Simulation summary

formula & symmetry & case & observed & theory & remark & result \\
\hline
orthorhombic dysprosium orthoaluminate & - & - & - & r2SCAN & - & mean phonon frequency (Dy) 140 cm-1; mean phonon frequency (Al) 434 cm-1; mean phonon frequency (O) 476 cm-1 \\
Zr6NO & R-3, No. 148 & S at the N position (S(N)), substitution level 1/4 & - & PBEsol & - & density of states within about 0.4 eV of the Fermi level 0.667 states/eV per atom \\
LaF3 (lanthanum trifluoride) & Pnma, No. 62 & - & - & r2SCAN & - & hole mass (along b) 4.5 m_e; hole mass (along c) 7.6 m_e; hole mass (along a) 10 m_e \\
YAgSb2 & P4/nmm & - & - & r2SCAN & - & nearest neighbours (Ag–Sb) 2.89 Å; nearest neighbours (Sb–Sb) 3.03 Å; nearest neighbours (Y–Sb) 3.17 Å \\
BaEr2ZnO5 & Pnma, No. 62 & - & static permittivity = 16.3 (ceramic, at 9.9 GHz) & r2SCAN+D4 & - & static dielectric constant 18.0 \\
Tl3MoBr2Cl6 & P-1, No. 2 & - & - & r2SCAN+U+rVV10 & - & sizes of spin moments (with spin-orbit coupling, Mo) 2.09 μB \\
(11-20) BaMgAu2Al2 surface & P-3m1, No. 164 & 9.0 Å slab & - & PBEsol & - & density of states within about 0.2 eV of the Fermi level 0.466 states/eV per atom \\
SrCa2WO6 & R3, No. 146 & - & - & r2SCAN & without LO-TO splitting & highest zone-center phonon 783 cm-1 \\
ordered Sn0.5Ge0.5 & P-3m1, No. 164 & pressure: 4 GPa & - & PBEsol & - & volume 26.7 Å³/atom \\
W2S3Te & P2/m & neutral Te-on-W antisite (next to 5 S and 1 Te), 24-atom cell & - & r2SCAN+D3(BJ) & doubtful: the moment doesn't fit the electron count, so bands are partly filled on this k-mesh & computed gap between filled and empty levels 0.000 eV \\
In3CrO6 & R-3, No. 148 & - & - & r2SCAN+U and HSE06 & - & static dielectric constant 10.5 \\
PbFeIO6 & P312, No. 149 & - & - & r2SCAN & - & electron mass (in the ab plane) 3.7 m_e; electron mass (along c) 9.0 m_e \\